Formula	Space group	System	Functional	Remark	Result
Y2(CO3)3	I2_13, No. 199	substitutional calcium impurity at the yttrium site	DFT-HSE06	further charges may be stable	acceptor ionization energy (0/-1) 1.05 eV; Ec − ε(0/-1) 6.68 eV
AgZn2AlTe4	I-42m, No. 121	-	r2SCAN and r2SCAN+rVV10	-	refractive index for light polarized perpendicular to the c axis 2.798; n (E ∥ c) 2.792
YMo2Ge2C	P4/mmm	-	DFT-r2SCAN	-	EFG Vzz (Y) -6.43 ×10²¹ V/m²; asymmetry parameter of the electric field gradient at Y 0.00; EFG Vzz (Mo) 17.9 ×10²¹ V/m²; asymmetry parameter of the electric field gradient at Mo 0.64; Mo quadrupolar coupling constant CQ (absolute value) 9.53 MHz; frequency of the uppermost Mo NQR line 2.68 MHz
K2Al2As2O7	P-3m1, No. 164	-	DFT-r2SCAN	-	formation energy from the elements -2.3 eV per atom
Ba3Al2Ge2	Immm, No. 71	-	DFT-r2SCAN	-	magnetization M 0.0 μB per atom
La3TiO4Cl5	Pnma, No. 62	-1% isotropic strain within the (100) plane	DFT-HSE06	-	electron band mass 2.02 m_e
Hf2Ti2N3	P-1, No. 2	-	DFT-r2SCAN	-	D(E) averaged from about 0.4 eV below to about 0.4 eV above EF 0.415 states/eV per atom
Pa3Cu2Si4	C2/m, No. 12	-	DFT-r2SCAN	-	formation energy from the elements -0.5 eV per atom
Sr3Ca3GeO8	C2/m	-3% biaxial strain in the (001) plane	DFT-PBEsol	-	volume per atom 14 A^3/atom
Sr4Bi6O19	I23, No. 197	-	r2SCAN shifted to the HSE06 gap	-	n∞ 2.08; electronic part of the relative permittivity (εel) 4.31; refractive index at 589 nm 2.19; direct-transition absorption onset at α = 1 × 10⁴ cm⁻¹ 2.59 eV; theoretical absorption onset relative to the band gap 1.06 eV; direct-transition absorption onset at α = 10 × 10⁴ cm⁻¹ 3.25 eV
K2Ga2As2O	C2/m, No. 12	-	r2SCAN + spin-orbit coupling	-	valence-band spin splitting 0.00 meV; spin-splitting parameter α of the valence band 0.00 eV Å; conduction band spin-splitting energy 0.00 meV; conduction band spin splitting parameter αc 0.00 eV Å
Ba3N2	P-3m1, No. 164	-	r2SCAN+rVV10	-	unscreened Drude plasma energy 1.38 eV; smallest eigenvalue of the unscreened plasma frequency tensor 0.48 eV; energy of the lowest-lying plasmon 8.50 eV; solar absorptivity of the opaque material 70 %; light transmittance τv of a 10 nm layer 64 %; width of the hyperbolic frequency range 0.01 eV
Pd5CuAu6	Immm	-	DFT-r2SCAN	-	spectral reflectance R(λ) at 450 nm 52 %; spectral reflectance R(λ) at 550 nm 56 %; spectral reflectance R(λ) at 633 nm 61 %; spectral reflectance R(λ) at 650 nm 61 %
CuPtSbSe3	P2_12_12_1, No. 19	-	DFT-r2SCAN	-	me*[010] 0.32 m_e; electron effective mass along c 0.47 m_e; me*[100] 0.48 m_e
EuNi2As2	I4/mmm, No. 139	-	DFT-r2SCAN	-	stiffness coefficient c11 186 GPa; stiffness coefficient c12 33.2 GPa; stiffness coefficient c13 62.3 GPa; stiffness coefficient c33 109 GPa; stiffness coefficient c44 57.2 GPa; stiffness coefficient c66 34.7 GPa
K2Mg2Ge2O7	P-31m, No. 162	-	DFT-r2SCAN	-	potassium 3p occupation number per atom 6.0; occupied K 3p band center relative to the valence band maximum -11.98 eV; germanium 4s occupation number per atom 0.5; occupied Ge 4s band center relative to the valence band maximum -6.58 eV; germanium 4p occupation number per atom 1.0; occupied Ge 4p band center relative to the valence band maximum -3.58 eV
Fm-3m Co2FeSi(111) on R-3m CdCl2(0001)	-	-	r2SCAN+rVV10	-	shortest film–substrate distance 2.42 Å; interface dipole Δ -0.0103 eV
TlMnInF6	P-31c, No. 163	-	r2SCAN+U	-	electron band mass 0.63 m_e
Pu(SeO3)2	P2_1/c, No. 14	-	r2SCAN+U	-	Se–O nearest-neighbor distance 1.68 Å; Pu–O nearest-neighbor distance 2.24 Å
GaAs	-	substitutional silicon impurity at the arsenic site adjacent to a substitutional silicon impurity at the gallium site	DFT-r2SCAN	-	lowest obtained energy ΔE_min at 4.7 Å defect spacing and charge 0, measured from the closest-pair configuration 0.35 eV
HfSi3C4	Amm2, No. 38	Pm atomic arrangement	DFT-HSE06	-	theoretical Eg 1.8 eV
PtSe2	R-3m, No. 166	-	HSE06 + spin-orbit coupling	-	intrinsic thermopower at 600 K with a scattering rate proportional to the density of states -176 uV/K; intrinsic thermopower at 900 K with a scattering rate proportional to the density of states -90 uV/K
SrAg2TiS4	I222	-	DFT-r2SCAN	-	longitudinal piezoelectric e constant maximised over direction 0.21 C/m²; piezoelectric coefficient d33 maximized over crystal orientation 8.6 pC/N; largest shear component of the piezoelectric strain tensor 19.4 pC/N; magnitude of dh 0.0 pC/N; largest longitudinal piezoelectric voltage constant 56.6 mV m/N; square of the maximum thickness-mode electromechanical coupling factor 0.5 %
SiMnSe4	C2/m, No. 12	+1% isotropic strain within the (100) plane	optB86b-vdW	-	D(E) averaged from about 0.2 eV below to about 0.2 eV above EF 0.243 states/eV per atom; spin polarization around the Fermi energy -17.98 %; largest local magnetic moment (spin contribution) 2.885 μB
Zr5TaSb2	C2/c, No. 15	substitutional lead impurity at the antimony site, on 1 of 8 sublattice sites	DFT-PBEsol	-	D(E) averaged from about 0.4 eV below to about 0.4 eV above EF 0.839 states/eV per atom
L21 Ni2TiGa	-	-	HSE06+D3	-	spin contribution to the Ni magnetic moment 0.22 μB; spin contribution to the Ti magnetic moment 0.18 μB
elpasolite Rb2NaAlF6	-	mobile holes (h⁺)	HSE06 + spin-orbit coupling	The holes are so heavy that they may hop rather than move in bands, which the calculation assumes	absolute Seebeck coefficient S(T = 900 K) at doping level N = 1e+18 cm⁻³ 911 uV/K; absolute Seebeck coefficient S(T = 900 K) at doping level N = 1e+19 cm⁻³ 712 uV/K; absolute Seebeck coefficient S(T = 900 K) at doping level N = 1e+20 cm⁻³ 514 uV/K; absolute Seebeck coefficient S(T = 900 K) at doping level N = 1e+21 cm⁻³ 315 uV/K
BaBiSe2F	P4/nmm, No. 129	-	r2SCAN+rVV10	-	energy above hull (E_hull) 26 meV/atom; E_coh per atom 4.18 eV per atom; density ρ 6.49 g cm⁻³; ΔHf (incl. SOC) -1.923 eV per atom
SrHg2Al2	I4/mmm	-	DFT-HSE06	without LO-TO splitting	highest optical phonon frequency at Γ 216 cm-1
TiCuGe2	P4/nmm, No. 129	-	DFT-r2SCAN	-	Cu–Ge nearest-neighbor distance 2.46 Å; nearest-neighbour Ge–Ge distance 2.60 Å; Ti–Ge nearest-neighbor distance 2.69 Å
Ba2LiOsO6	Fm-3m, No. 225	substitutional sulfur impurity at the oxygen site, 16.7% S-doped	DFT-r2SCAN	-	D(E) averaged from about 0.4 eV below to about 0.4 eV above EF 0.548 states/eV per atom
NiCr2O4	I41/amd	-	r2SCAN+U shifted to the HSE06 gap	-	n∞ 2.14; electronic part of the relative permittivity (εel) 4.60; refractive index at 589 nm 2.21; Δn (long-wavelength limit) 0.040; birefringence at 589 nm 0.054; Abbe number (νd) 22